Ho3Fe5O12 garnet by r2SCAN+U (remark: 4f moments left out) => magnetization M 0.25 Bohr magnetons per atom [observed: saturation moment per atom 0.76 μB (garnet)]
rhombohedral Rb2LaZn3F12 [R-3m] by HSE06 => theoretical energy gap for one spin direction 7.63 eV
K3Ta(O2)4 [I-42m] by r2SCAN => formation energy from the elements -1.57 eV/atom
Sn2Ge2S3Te [Pm] by r2SCAN+rVV10 => orientationally averaged effective hole mass (harmonic average) 0.588 m_e, highest Γ-point phonon frequency of the simulation cell 308.2 1/cm
cubic Pt3O4 (platinum(II,IV) oxide) [Pm-3n] by r2SCAN => average second-order on-site IFC of Pt atoms 453 N/m, average second-order on-site IFC of O atoms 295 N/m
orthorhombic Pt4Ag [Immm] by r2SCAN => unscreened plasma frequency 5.21 eV, v_F,rms 3.67 ×10⁵ m/s, electrical resistivity times electron MFP 8.53 ×10⁻¹⁶ Ω m², ω_p,min 3.61 eV, maximum plasma frequency 6.43 eV, ρλ product along the best axis 5.96 ×10⁻¹⁶ Ω m²
monoclinic CrHf3N5 [Cm] by r2SCAN => site magnetic moment (max.) 2.33 Bohr magnetons, saturation magnetization 0.00 T, energy of the lowest non-ferromagnetic order relative to the ferromagnetic state -41 meV per magnetic atom
In2GeTe [I-42d] by r2SCAN with spin–orbit coupling (remark: The undoped crystal's own electrons and holes change the coefficient by 10 μV/K or more up to 10¹⁸ per cm³ at 300 K, up to 10¹⁹ at 600 K and up to 10¹⁹ at 900 K, and the second set's often at heavier doping and lower temperature too. Those values, of which some even have their sign reversed, hang on the gap, and on giving electrons and holes the same relaxation time. r2SCAN usually makes a gap too narrow. HSE06 gives these bands a gap of 0.36 eV) => intrinsic Seebeck coefficient at room temperature with DOS scattering -153 uV/K, intrinsic Seebeck coefficient at 600 K with DOS scattering -69 uV/K, intrinsic Seebeck coefficient at 900 K with DOS scattering -49 uV/K